ZrTiPd (I4mm); DFT-r2SCAN; distance to the convex hull 24 meV per atom; atomization energy per atom 5.27 eV atom⁻¹; density of states at the Fermi energy 0.80 per eV per atom; unenhanced Sommerfeld coefficient γ 5.64 mJ/(mol K²); calculated density 7.55 g/cm³
NbMn4Rh (F-43m); DFT-r2SCAN; distance to the convex hull 194 meV per atom; atomization energy per atom 4.17 eV atom⁻¹; density of states at the Fermi energy 0.58 per eV per atom; unenhanced Sommerfeld coefficient γ 8.22 mJ/(mol K²); calculated density 8.20 g/cm³
B2 NiAl; PBEsol+DMFT; Sommerfeld constant 1.996 mJ/(mol K²)
ZrTi2Ni3PdAs4 (Pm); DFT-r2SCAN; distance to the convex hull 35 meV per atom; atomization energy per atom 4.83 eV atom⁻¹; density of states at the Fermi energy 0.16 per eV per atom; unenhanced Sommerfeld coefficient γ 4.2 mJ/(mol K²); calculated density 7.43 g/cm³